BaSrCaFeO6 (F-43m, no. 216) by r2SCAN+U => Vzz(Ba) 0.00 ×10²¹ V/m², Vzz(Sr) 0.00 ×10²¹ V/m², Vzz(Ca) 0.00 ×10²¹ V/m², Vzz(Fe) 0.00 ×10²¹ V/m², Vzz(O) 6.20 ×10²¹ V/m², asymmetry parameter η of the O EFG tensor 0.28
VMn5Si2 (R-3m, no. 166) by r2SCAN meta-GGA => Vzz(V) 0.24 ×10²¹ V/m², asymmetry parameter η of the V EFG tensor 0.00, V quadrupolar coupling magnitude 0.296 MHz, highest V NQR frequency 0.063 MHz, Vzz(Si) -0.01 ×10²¹ V/m²
Cs2PuBr4Cl2 (C2/m, no. 12) by r2SCAN+U => Vzz(Cs) -0.39 ×10²¹ V/m², asymmetry parameter η of the Cs EFG tensor 0.39, Cs quadrupolar coupling magnitude 0.032 MHz, highest Cs NQR frequency 0.007 MHz, Vzz(Br) 12.3 ×10²¹ V/m², asymmetry parameter η of the Br EFG tensor 0.40
CaBiIrO6 (P-31c) by r2SCAN meta-GGA => Vzz(Ca) 2.05 ×10²¹ V/m², asymmetry parameter η of the Ca EFG tensor 0.04, Ca quadrupolar coupling magnitude 2.02 MHz, highest Ca NQR frequency 0.433 MHz, asymmetry parameter η of the Bi EFG tensor 0.84
Pb2CuBr5 (C2/c, no. 15) by r2SCAN+rVV10 => Vzz(Cu) -1.73 ×10²¹ V/m², asymmetry parameter η of the Cu EFG tensor 0.99, Cu quadrupolar coupling magnitude 9.20 MHz, highest Cu NQR frequency 5.31 MHz
Sc4Rh3Al (P4/mmm) by r2SCAN meta-GGA => Vzz(Sc) 0.87 ×10²¹ V/m², asymmetry parameter η of the Sc EFG tensor 0.12, Sc quadrupolar coupling magnitude 4.64 MHz, highest Sc NQR frequency 0.993 MHz, Vzz(Al) 0.15 ×10²¹ V/m², asymmetry parameter η of the Al EFG tensor 0.00
SrHfSb2 (R-3m, no. 166) by r2SCAN+rVV10 => Vzz(Sr) -0.15 ×10²¹ V/m², asymmetry parameter η of the Sr EFG tensor 0.00, Sr quadrupolar coupling magnitude 1.12 MHz, highest Sr NQR frequency 0.186 MHz, Vzz(Hf) -5.89 ×10²¹ V/m², asymmetry parameter η of the Hf EFG tensor 0.00
V2Ir2Pd (P4/mbm) by r2SCAN meta-GGA => Vzz(V) 4.78 ×10²¹ V/m², asymmetry parameter η of the V EFG tensor 0.42, V quadrupolar coupling magnitude 6.01 MHz, highest V NQR frequency 1.26 MHz
Ca2Zn2Ge (C2/m, no. 12) by r2SCAN meta-GGA => Vzz(Ge) -1.86 ×10²¹ V/m², asymmetry parameter η of the Ge EFG tensor 0.78, Ge quadrupolar coupling magnitude 8.80 MHz, highest Ge NQR frequency 1.39 MHz
ordered Mg0.5Cd0.5SnAs2 (I-4, no. 82) by r2SCAN+rVV10 => Vzz(As) -18.3 ×10²¹ V/m², asymmetry parameter η of the As EFG tensor 0.66, As quadrupolar coupling magnitude 138 MHz, highest As NQR frequency 73.7 MHz
MnFeF4 (Pnc2, no. 30) by r2SCAN+U => Vzz(Mn) -2.38 ×10²¹ V/m², asymmetry parameter η of the Mn EFG tensor 0.76, Mn quadrupolar coupling magnitude 19.0 MHz, highest Mn NQR frequency 5.23 MHz, Vzz(Fe) 20.8 ×10²¹ V/m², asymmetry parameter η of the Fe EFG tensor 0.02
Rb2PaOs3O12 (C2) by r2SCAN meta-GGA => Vzz(Rb) -1.10 ×10²¹ V/m², asymmetry parameter η of the Rb EFG tensor 0.31, Rb quadrupolar coupling magnitude 3.54 MHz, highest Rb NQR frequency 1.80 MHz